DFT results

Q: What does r2SCAN+rVV10 with HSE06 band edges give for P42/mnm FeF2(001) on I4/mmm Na2HgO2(001), fit 2?
A: The valence offset (film less substrate) is 1.43 eV and the conduction offset (film less substrate) is 2.35 eV.

Q: What does r2SCAN+rVV10 with dielectric-dependent hybrid r2SCAN band edges give for tetragonal InGaP2(100) [zincblende (110)]/tetragonal ZnSiAs2(110) (remark: not checked against measurements)?
A: The valence offset (film less substrate) is -0.23 eV and the conduction offset (film less substrate) is -0.11 eV.

Q: What does r2SCAN+rVV10 with HSE06 band edges give for tetragonal HgCdTe2(001) [zincblende (100)]/β-Li3Sb(100)?
A: The valence offset (film less substrate) is -0.93 eV and the conduction offset (film less substrate) is -1.53 eV.

Task: estimate the r2SCAN+rVV10 with HSE06 band edges result for rhombohedral AlF3(01-12)/SiO2(001) (I-42d).
Answer: valence offset (film less substrate) -1.53 eV and conduction offset (film less substrate) 1.38 eV